1. LiTePSe in R3m, #160: PET-MAD-S 1.6 (machine-learned potential) volume of the unit cell (hexagonal axes) 319.3 Å³, number of formula units Z 3, volume per atom 26.61 Å³
2. ScNi₄Sb in F4̄3m, #216: r²SCAN volume of the unit cell (24 atoms) 321.1 Å³
3. Ni2NbSn in Fm-3m: BLYP volume of the unit cell 249.8 Å³, number of formula units Z 4, volume per atom 15.61 Å³
4. Sc₃AlB₈ in P6/mmm, #191: PET-OMAD-S (machine-learned potential) volume of the unit cell (12 atoms) 113.0 Å³, volume per atom 9.416 Å³
5. LiHg₂TlSe₂S₂ in C2, #5: r²SCAN volume of the unit cell 425.2 Å³, number of atoms in the cell 16, volume per atom 26.58 Å³
6. Hf₅CP₄ in I4/m, #87: GGA-PBE volume of the unit cell 339.3 Å³, number of atoms in the cell 20, volume per atom 16.96 Å³
7. Sr₇Mn₁₆GeF₄₈ in P31m, #157: HSE volume of the unit cell 1104 Å³, number of formula units Z 1
8. KSe₈ in I4/mmm, #139: GGA-PBEsol volume of the unit cell 593.1 Å³, number of atoms in the cell 18